Calculated properties

Compound & Space group & Functional & Remark & Result \\
\hline
PmO(OH) & P2$_{1}$/m & HSE06 & 4f levels left out & computed minimum vertical gap between the valence and conduction bands 5.54 eV \\
Bi$_{2}$MgSe$_{4}$ & R$\bar{3}$m & r²SCAN+rVV10 & without LO-TO splitting & ω$_{max}$(Γ) 252 1/cm \\